{"compound": "Pd2Si on GaP(110)", "method": "DFT (r2SCAN)", "interfacial energy per unit area (γ_int) [J m-2]": 1.20}
{"compound": "6H-SiC(0001) contacted by Ni3Sn4", "method": "DFT (r2SCAN)", "interfacial energy per unit area (γ_int) [J m-2]": 1.59}
{"compound": "YC2 on ZnO(000-1)", "method": "DFT (r2SCAN)", "interfacial energy per unit area (γ_int) [J m-2]": -2.94}
{"compound": "InGaAs2(001) contacted by LaC2", "method": "DFT (r2SCAN)", "interfacial energy per unit area (γ_int) [J m-2]": -0.31}